Computed values

Rb$_4$B$_9$Se$_9$ (space group P$\bar{1}$) was studied in r²SCAN, where its E above hull equals 0.0 meV atom⁻¹, its E$_{coh}$ equals 4.40 eV atom⁻¹ and its D$_{calc}$ equals 3.42 g cm⁻³. CsAg$_2$IBr$_2$ (space group P2$_1$/m) was studied in r2SCAN+rVV10, where its E above hull equals 0.0 meV atom⁻¹, its E$_{coh}$ equals 2.85 eV atom⁻¹, its D$_{calc}$ equals 5.25 g cm⁻³ and its formation energy with SOC equals -0.919 eV atom⁻¹. C10H8Cl2I2N2Pt (space group C2/c) was studied in r2SCAN+rVV10, where its E above hull equals 302 meV atom⁻¹, its E$_{coh}$ equals 4.74 eV atom⁻¹, its D$_{calc}$ equals 3.28 g cm⁻³ and its formation energy with SOC equals -0.055 eV atom⁻¹. TlMnPaSe4 (space group P21/m) was studied in r2SCAN+rVV10, where its E above hull equals 60 meV atom⁻¹, its E$_{coh}$ equals 4.42 eV atom⁻¹, its D$_{calc}$ equals 7.08 g cm⁻³ and its formation energy with SOC equals -1.055 eV atom⁻¹. Within r²SCAN, NaLi2TlF6 (space group R3) is found to have an E above hull of 29 meV atom⁻¹, an E$_{coh}$ of 3.82 eV atom⁻¹, a D$_{calc}$ of 5.04 g cm⁻³ and a formation energy with SOC of -2.653 eV atom⁻¹. Within r2SCAN+rVV10, Cs$_2$LiAuCl$_6$ (space group I4/mmm) is found to have an E above hull of 14 meV atom⁻¹, an E$_{coh}$ of 3.09 eV atom⁻¹, a D$_{calc}$ of 4.07 g cm⁻³ and a formation energy with SOC of -1.610 eV atom⁻¹. TlZnInCl$_6$ (space group P312) was studied in r2SCAN+rVV10, where its E above hull equals 27 meV atom⁻¹, its E$_{coh}$ equals 3.00 eV atom⁻¹, its D$_{calc}$ equals 3.95 g cm⁻³ and its formation energy with SOC equals -1.362 eV atom⁻¹. Within r²SCAN, CsRhF$_4$ (space group P$\bar{1}$) is found to have an E above hull of 0.0 meV atom⁻¹, an E$_{coh}$ of 3.88 eV atom⁻¹ and a D$_{calc}$ of 4.71 g cm⁻³. Within r2SCAN+rVV10, AuInSe$_2$ (space group P4$_2$/m) is found to have an E above hull of 64 meV atom⁻¹, an E$_{coh}$ of 3.34 eV atom⁻¹, a D$_{calc}$ of 6.46 g cm⁻³ and a formation energy with SOC of -0.365 eV atom⁻¹. TlRhF$_5$ (space group C2/c) was studied in r²SCAN, where its E above hull equals 95 meV atom⁻¹, its E$_{coh}$ equals 3.52 eV atom⁻¹, its D$_{calc}$ equals 5.56 g cm⁻³ and its formation energy with SOC equals -1.793 eV atom⁻¹. C$_5$H$_4$ClNO$_2$ (space group P2$_1$/c) was studied in r2SCAN+rVV10, where its E above hull equals 490 meV atom⁻¹, its E$_{coh}$ equals 4.75 eV atom⁻¹ and its D$_{calc}$ equals 1.74 g cm⁻³. CsPuSeS (space group R3m) was studied in r2SCAN+rVV10, where its E above hull equals 25 meV atom⁻¹, its E$_{coh}$ equals 4.43 eV atom⁻¹, its D$_{calc}$ equals 6.34 g cm⁻³ and its formation energy with SOC equals -1.849 eV atom⁻¹. Within r²SCAN, K$_3$Sr$_2$RuO$_6$ (space group C2/m) is found to have an E above hull of 0.0 meV atom⁻¹, an E$_{coh}$ of 4.45 eV atom⁻¹ and a D$_{calc}$ of 4.22 g cm⁻³. SrV$_2$O$_6$ (space group P$\bar{3}$1m) was studied in r²SCAN, where its E above hull equals 80 meV atom⁻¹, its E$_{coh}$ equals 5.87 eV atom⁻¹ and its D$_{calc}$ equals 4.15 g cm⁻³. Within r²SCAN, SrGeF$_6$ (space group Fm$\bar{3}$m) is found to have an E above hull of 33 meV atom⁻¹, an E$_{coh}$ of 4.67 eV atom⁻¹ and a D$_{calc}$ of 3.06 g cm⁻³. Ba5NbN5 (space group Pbcm) was studied in r²SCAN, where its E above hull equals 2 meV atom⁻¹, its E$_{coh}$ equals 4.67 eV atom⁻¹ and its D$_{calc}$ equals 5.77 g cm⁻³. Within r2SCAN+U+rVV10, Cd3MnI8 (space group R-3m) is found to have an E above hull of 3 meV atom⁻¹, a D$_{calc}$ of 5.48 g cm⁻³ and a formation energy with SOC of -0.727 eV atom⁻¹. BiCuO2 (space group Immm) was studied in r²SCAN, where its E above hull equals 95 meV atom⁻¹, its E$_{coh}$ equals 3.89 eV atom⁻¹, its D$_{calc}$ equals 7.67 g cm⁻³ and its formation energy with SOC equals -0.809 eV atom⁻¹. Within r2SCAN+U, CrVO$_5$ (space group Pnma) is found to have an E above hull of 90 meV atom⁻¹ and a D$_{calc}$ of 3.28 g cm⁻³. CsLaSn$_2$Br$_8$ (space group P$\bar{1}$) was studied in r2SCAN+rVV10, where its E above hull equals 99 meV atom⁻¹, its E$_{coh}$ equals 3.44 eV atom⁻¹, its D$_{calc}$ equals 4.22 g cm⁻³ and its formation energy with SOC equals -1.448 eV atom⁻¹. Within r2SCAN+rVV10, C$_{16}$H$_8$S$_4$Se$_4$ (space group P$\bar{1}$) is found to have an E above hull of 318 meV atom⁻¹, an E$_{coh}$ of 4.92 eV atom⁻¹ and a D$_{calc}$ of 2.29 g cm⁻³. BaYCuTe$_3$ (space group P2$_1$/m) was studied in r2SCAN+rVV10, where its E above hull equals 27 meV atom⁻¹, its E$_{coh}$ equals 4.49 eV atom⁻¹, its D$_{calc}$ equals 5.76 g cm⁻³ and its formation energy with SOC equals -1.446 eV atom⁻¹. Within r²SCAN, CaWO$_4$ (space group P2/c) is found to have an E above hull of 33 meV atom⁻¹, an E$_{coh}$ of 6.41 eV atom⁻¹, a D$_{calc}$ of 6.27 g cm⁻³ and a formation energy with SOC of -2.834 eV atom⁻¹. Experiment gives CaWO4 (I41/a) a density of 6.12 g/cm³ (293 K) and a formation enthalpy of -1645.2 kJ/mol (single crystal, 298 K). Within r2SCAN+rVV10, ZrTeS$_4$ (space group P2/m) is found to have an E above hull of 104 meV atom⁻¹, an E$_{coh}$ of 4.32 eV atom⁻¹, a D$_{calc}$ of 4.02 g cm⁻³ and a formation energy with SOC of -0.848 eV atom⁻¹. Within r2SCAN+rVV10, K$_3$CmAs$_2$S$_8$ (space group C2/c) is found to have an E above hull of 0.0 meV atom⁻¹, an E$_{coh}$ of 3.75 eV atom⁻¹, a D$_{calc}$ of 3.39 g cm⁻³, a total magnetic moment of 7 μB per formula unit and a formation energy with SOC of -1.053 eV atom⁻¹. Within r2SCAN+rVV10, CuAs7PS7Br (space group P21/c) is found to have an E above hull of 2 meV atom⁻¹, an E$_{coh}$ of 3.28 eV atom⁻¹ and a D$_{calc}$ of 3.48 g cm⁻³. Within r2SCAN+U, InVSbO$_6$ (space group C2/c) is found to have an E above hull of 52 meV atom⁻¹, a D$_{calc}$ of 6.13 g cm⁻³ and a formation energy with SOC of -1.984 eV atom⁻¹. C$_{12}$H$_{18}$F$_4$O$_6$ (space group P2$_1$2$_1$2) was studied in r2SCAN+rVV10, where its E above hull equals 231 meV atom⁻¹, its E$_{coh}$ equals 4.51 eV atom⁻¹ and its D$_{calc}$ equals 1.57 g cm⁻³. RbAuBrCl$_2$ (space group C2/m) was studied in r2SCAN+rVV10, where its E above hull equals 10 meV atom⁻¹, its E$_{coh}$ equals 2.90 eV atom⁻¹, its D$_{calc}$ equals 4.82 g cm⁻³ and its formation energy with SOC equals -1.148 eV atom⁻¹. K$_2$TlRhCl$_6$ (space group R$\bar{3}$) was studied in r2SCAN+rVV10, where its E above hull equals 42 meV atom⁻¹, its E$_{coh}$ equals 3.31 eV atom⁻¹, its D$_{calc}$ equals 3.59 g cm⁻³ and its formation energy with SOC equals -1.509 eV atom⁻¹. Be$_4$WO$_7$ (space group F$\bar{4}$3m) was studied in r²SCAN, where its E above hull equals 36 meV atom⁻¹, its E$_{coh}$ equals 6.31 eV atom⁻¹, its D$_{calc}$ equals 5.04 g cm⁻³ and its formation energy with SOC equals -2.716 eV atom⁻¹. CsCuGaF$_6$ (space group Imma) was studied in r2SCAN+U, where its E above hull equals 0.0 meV atom⁻¹ and its D$_{calc}$ equals 4.63 g cm⁻³.